DFT results

compound; symmetry; functional; remark; calculated band gap [eV]; lab value
cubic SrVO3; -; HSE; -; 0.22; -
V3MoC4; P4/mmm, no. 123; revTPSS; -; 0.00; -
beta-NaAlO2; -; r²SCAN; -; 4.63; -
CsNi3ScHf2Te6; P31m, no. 157; r²SCAN; -; 0.83; -
ZnAlPS; Pmn2_1, no. 31; HSE; -; 2.93; -
La3Ga; P4/mmm; HSE; doubtful: it relaxed to a cell whose proportions differ from the given one's by over 8%; 0.00; La3Ga (Cu3Au type, Pm-3m): band gap 0 eV (a metal, no gap)
Th2(CN2)N2; I4/mmm, no. 139; HSE; -; 2.16; -
RhAsO4; Cmmm; r²SCAN; -; 0.00; -
RbLiGeF6; P312; HSE; -; 8.66; -
Y7Cu16Sc8AlTe32; C2/m, no. 12; HSEsol; -; 0.38; -
Sr3As4S9; Pna21; HSE; -; 2.12; -
Te2Br; Cm, no. 8; r2SCAN+rVV10; -; 0.74; Te2Br (phase not stated): band gap 0.6 eV (single crystal, electrical conductivity vs temperature)